Computed values

Ir2BaB2 (space group Fddd, orthorhombic) by DFT-PBEsol -> frequency of the lowest Γ-point optical mode (negative values denote imaginary frequencies) 86.91 cm⁻¹, e-ph coupling constant 0.240, 300 K electron mean free path 9.828 nm
ordered Mg1.75Zn0.25Sn (space group P-43m, cubic), lattice parameters set to Mg7ZnGe4 values by DFT (r2SCAN) -> frequency of the lowest Γ-point optical mode (negative values denote imaginary frequencies) 53.29 cm⁻¹
ScRbTe2 (space group P-3m1, trigonal) by DFT-PBEsol -> frequency of the lowest Γ-point optical mode (negative values denote imaginary frequencies) 61.61 cm⁻¹
InIr5 (space group P-62m, hexagonal) by DFT-PBEsol -> frequency of the lowest Γ-point optical mode (negative values denote imaginary frequencies) 102.2 cm⁻¹, phonon-limited basal-plane resistivity at 300 K 35.74 μΩ·cm, phonon-limited electrical resistivity ρc at 300 K 26.47 μΩ·cm, e-ph coupling constant 0.383, 300 K electron mean free path 3.995 nm
AlNi5 (space group Cmmm, orthorhombic), -3% uniaxial deformation along [001] by EAM (force field) -> frequency of the lowest Γ-point optical mode (negative values denote imaginary frequencies) 184.4 cm⁻¹
Ag2MgSiTe4 (space group I-42m, tetragonal), ε_biax = -3% in the (100) plane, all other strains zero by MACE-MPA-0 (machine-learned potential) -> frequency of the lowest Γ-point optical mode (negative values denote imaginary frequencies) 20.24 cm⁻¹
Ga2CuIr2FeTi2 (space group P-4m2, tetragonal) by DFT-PBEsol -> frequency of the lowest Γ-point optical mode (negative values denote imaginary frequencies) 87.31 cm⁻¹
MoWTaTi (space group Pmmm, orthorhombic) by HSEsol -> frequency of the lowest Γ-point optical mode (negative values denote imaginary frequencies) 128.4 cm⁻¹
ScYRb2Se4 (space group P2/m, monoclinic), +2.4% [001] uniaxial strain, lateral dimensions fixed by DFT-PBEsol -> frequency of the lowest Γ-point optical mode (negative values denote imaginary frequencies) 57.74 cm⁻¹, orientationally averaged electronic relative permittivity εr,∞ 6.097, long-wavelength refractive index n∞ averaged over polarisation directions 2.469
PtCu2Ag (space group Ama2, orthorhombic) by DFT-PBEsol -> frequency of the lowest Γ-point optical mode (negative values denote imaginary frequencies) 48.87 cm⁻¹, e-ph coupling constant 0.132, 300 K electron mean free path 27.65 nm
GaMn4C (space group I422, tetragonal) by DFT (LDA) (remark: not the ground state; doubtful) -> frequency of the lowest Γ-point optical mode (negative values denote imaginary frequencies) -123.6 cm⁻¹
SnMgLi2Se4 (space group I-4, tetragonal) by MACE-MPA-0 (machine-learned potential) -> frequency of the lowest Γ-point optical mode (negative values denote imaginary frequencies) 64.87 cm⁻¹
CaMgO2 (space group R3m, rhombohedral), under an applied pressure of 4 GPa by r2SCAN+D4 -> frequency of the lowest Γ-point optical mode (negative values denote imaginary frequencies) 103.5 cm⁻¹, orientationally averaged electronic relative permittivity εr,∞ 3.075, long-wavelength refractive index n∞ averaged over polarisation directions 1.754, birefringence Δn (ne − no) -0.042
Pb2CaSrTeS3 (space group Pm, monoclinic), lattice parameters set to SrCaSn2TeS3 values by DFT-PBEsol -> frequency of the lowest Γ-point optical mode (negative values denote imaginary frequencies) 30.78 cm⁻¹, orientationally averaged electronic relative permittivity εr,∞ 8.456, long-wavelength refractive index n∞ averaged over polarisation directions 2.908
InSc3Sr2O8 (space group Cm, monoclinic), under biaxial strain of +0.75% in the (100) plane by SevenNet-0 (machine-learned potential) -> frequency of the lowest Γ-point optical mode (negative values denote imaginary frequencies) 75.56 cm⁻¹
Cd3Te2Cl2 (space group I2_13, cubic), lattice parameters set to Hg3Te2Cl2 values by DFT-PBEsol -> frequency of the lowest Γ-point optical mode (negative values denote imaginary frequencies) 22.54 cm⁻¹, orientationally averaged electronic relative permittivity εr,∞ 6.480, long-wavelength refractive index n∞ averaged over polarisation directions 2.546, birefringence Δn (ne − no) 0.000
GaZn2Sc3 (space group P-3m1, trigonal), under biaxial strain of -0.8% in the (0001) plane by PET-OMat-S (machine-learned potential) -> frequency of the lowest Γ-point optical mode (negative values denote imaginary frequencies) 100.7 cm⁻¹
Al2Ge (space group P-3m1) by HSE06+D3(BJ) -> frequency of the lowest Γ-point optical mode (negative values denote imaginary frequencies) 201.7 cm⁻¹
La2Br4ICl (space group Amm2, orthorhombic), +2.4% [010]/[100] shear strain by DFT-PBEsol -> frequency of the lowest Γ-point optical mode (negative values denote imaginary frequencies) 49.31 cm⁻¹, orientationally averaged electronic relative permittivity εr,∞ 4.419, long-wavelength refractive index n∞ averaged over polarisation directions 2.102
CoZrMg (space group Cmcm, orthorhombic), under an applied pressure of 3 GPa by DFT-PBEsol -> frequency of the lowest Γ-point optical mode (negative values denote imaginary frequencies) 97.39 cm⁻¹
CdTiO3 (space group R3c), on the lattice of MgTiO3 by r2SCAN+D3(BJ) -> frequency of the lowest Γ-point optical mode (negative values denote imaginary frequencies) 100.1 cm⁻¹, orientationally averaged electronic relative permittivity εr,∞ 5.882, long-wavelength refractive index n∞ averaged over polarisation directions 2.425, birefringence Δn (ne − no) -0.011
WZnN2 (space group P6_3/mmc, hexagonal) by MACE-MPA-0 (machine-learned potential) (remark: doubtful: it relaxed to a cell whose proportions differ from the given one's by over 8%) -> frequency of the lowest Γ-point optical mode (negative values denote imaginary frequencies) -72.64 cm⁻¹
BaCsBr3 (space group Pnma, orthorhombic) by DFT-PBEsol -> frequency of the lowest Γ-point optical mode (negative values denote imaginary frequencies) 17.28 cm⁻¹, orientationally averaged electronic relative permittivity εr,∞ 3.091, long-wavelength refractive index n∞ averaged over polarisation directions 1.758
In2PdNi (space group P4/mmm), +6.75% shear strain between [001] and [100] by DFT-PBEsol -> frequency of the lowest Γ-point optical mode (negative values denote imaginary frequencies) 41.53 cm⁻¹